Computed values

## ZrNb2C2 in Immm
r²SCAN results
ρ(300 K) for 8 nm × 8 nm wire (r2SCAN, SOC-corrected where applicable): 21.1 μΩ-cm
electron transport relaxation time τtr at room temperature (Drude model, r2SCAN, incl. any SOC correction): 16.5 fs
ρph(77 K) from Ziman's formula (r2SCAN, with any SOC correction): 1.69 μΩ-cm
unscreened free-carrier plasma energy (r2SCAN meta-GGA, any SOC correction included): 4.10 eV
relative increase in electron-phonon resistivity with temperature at room temperature in r²SCAN (spin-orbit correction included, if any): 0.443 % per K
resistivity along the most resistive direction divided by that along the least resistive (r²SCAN, any spin-orbit correction included): 3.60

## Ti5Al2N3 in #166
r²SCAN results
ρ(300 K) for 8 nm × 8 nm wire (r2SCAN, SOC-corrected where applicable): 51.7 μΩ-cm
electron transport relaxation time τtr at room temperature (Drude model, r2SCAN, incl. any SOC correction): 13.3 fs
ρph(77 K) from Ziman's formula (r2SCAN, with any SOC correction): 2.35 μΩ-cm
r2SCAN plasma frequency: 2.93 eV
relative increase in electron-phonon resistivity with temperature at room temperature in r²SCAN (spin-orbit correction included, if any): 0.467 % per K
resistivity along the most resistive direction divided by that along the least resistive (r²SCAN, any spin-orbit correction included): 2.04